Simulation summary

C24H16Br4Cu2FeN8 in No. 2, recoil-free γ-ray resonance absorption by iron-57 by r2SCAN+rVV10 => isomer shift against α-iron (Fe) 0.28 mm/s, quadrupole splitting (Fe) 0.68 mm/s, field gradient Vzz (Fe) 3.91 ×10²¹ V/m², field gradient's asymmetry (Fe) 0.54
C12H24Br2FeN24O6 in No. 2, recoil-free γ-ray resonance absorption by iron-57 by r2SCAN+rVV10 => isomer shift against α-iron (Fe) 0.43 mm/s, quadrupole splitting (Fe) 0.69 mm/s, field gradient Vzz (Fe) 3.97 ×10²¹ V/m², field gradient's asymmetry (Fe) 0.54